Computed values

Task: estimate the r2SCAN result for SrGe2 (strontium digermanide) (R-3m).
Answer: unit cell volume (hexagonal axes) 467.9 Å³ and number of formula units Z 6

Task: estimate the PET-MAD-S 1.6+D3(BJ) (machine-learned potential) result for Zn2CdAl3Bi3Te3 (Cm).
Answer: unit cell volume (Z = 2) 744.7 Å³ and volume per atom 31.03 Å³

Q: What does TM give for Mg2Be2S3Te (Pmmm)?
A: The conventional cell volume is 134.5 Å³ and the number of formula units Z is 1.

Q: What does PBEsol+D3 give for Ba2SeTe (R-3m)?
A: The cell volume (hexagonal axes) is 451.8 Å³ and the number of formula units Z is 3.

Task: estimate the PBEsol result for Ag4CuNCl2 (Immm).
Answer: cell volume V 303.0 Å³ and number of formula units Z 2

Q: What does rev-vdW-DF2 give for Li4GeS4 (Pnma)?
A: The volume of the unit cell is 667.1 Å³ and the number of atoms in the cell is 36.

Task: estimate the r2SCAN result for B2 ScAg (Pm-3m).
Answer: cell volume V (2 atoms) 39.84 Å³

Q: What does PET-OMAD-S (machine-learned potential) give for CsVN2 (Fd-3m)?
A: The cell volume V is 567.4 Å³ and the number of atoms in the cell is 32.

Task: estimate the PET-MAD-S 1.6 (machine-learned potential) result for ZnSe (zinc selenide).
Answer: cell volume V 181.9 Å³, number of formula units Z 4 and volume per atom 22.73 Å³

Q: What does PBEsol give for SrCu3Si (P4/nmm)?
A: The unit cell volume is 171.3 Å³, the number of atoms in the cell is 10 and the volume per atom is 17.13 Å³.

Q: What does r2SCAN give for Li3H2F (Immm)?
A: The unit cell volume is 96.77 Å³ and the number of formula units Z is 2.

Q: What does r2SCAN give for Li3MgTaO5 (P-1)?
A: The unit cell volume (20 atoms) is 187.4 Å³.